First-principles data

* ZrTa2N (P4/nmm), (100) surface, ending in ZrTa2N over ZrTa2N: r2SCAN work function 3.56 eV
* film of LuSi on c-BN(110): r2SCAN interface energy 2.69 J/m²
* Na2LaBiTe4 (sodium lanthanum bismuth telluride) (#10): MS2 mean electron mass 0.24 electron masses
* Ti2TaP (titanium tantalum phosphide) (#63): rev-vdW-DF2 density of states within about 0.4 eV of the Fermi level 0.716 states/eV per atom
* Bi1 Ge1 O6 Sb1 (#149), T = 600 K: r2SCAN median free path (heat carriers) 7.0 nm, median speed (heat carriers) 2.5 km/s, median lifetime (heat carriers) 3.6 ps
* Ca2CrTaO6 (P21/m): r²SCAN+U elastic constant (C46) -0.6 GPa
* Bi6 O18 Te1 Ti3 (#1), Al dopant on a Ti site (AlTi), Wyckoff site 1a, x = 0.19, y = 0.05, z = 0.42: r²SCAN with HSE06 band edges (remark: further charges may be stable) transition level above valence band (+1/-1) 0.68 eV, transition level below conduction band (+1/-1) 3.06 eV
* YPd4Si2 (yttrium palladium silicide) (#136): r2SCAN field gradient Vzz (Y) 4.64 ×10²¹ V/m², field gradient's asymmetry (Y) 0.74, field gradient Vzz (Pd) -5.17 ×10²¹ V/m², field gradient's asymmetry (Pd) 0.50, quadrupole coupling size (Pd) 82.6 MHz, highest NQR line (Pd) 23.7 MHz
* CsBaP3 (cesium barium phosphide) (#12): r²SCAN+rVV10 field gradient Vzz (Cs) -5.99 ×10²¹ V/m², field gradient's asymmetry (Cs) 0.78, quadrupole coupling size (Cs) 0.497 MHz, highest NQR line (Cs) 0.100 MHz, field gradient Vzz (Ba) 7.44 ×10²¹ V/m², field gradient's asymmetry (Ba) 0.12
* VZr2S6 (vanadium zirconium sulfide) (#162): PET-OMat-S (machine-learned potential) (remark: doubtful: it includes the strain energy of another functional's geometry) energy of formation -1.25 eV per atom
* Mg3P2 (Ia-3), C on P's site, site 8a at 0 0 0: r²SCAN with HSE06 band edges (remark: further charges may be stable) unpaired electrons (charge 0) 1, unpaired electrons (charge -1) 0.00
* intermetallic CrAl3 (#139), -1% strain applied along the [001] axis: MACE-MPA-0 (machine-learned potential) (remark: not the ground state) energy relative to the unstrained cell 0.493 meV/atom, uniaxial stress, positive in tension -1.113 GPa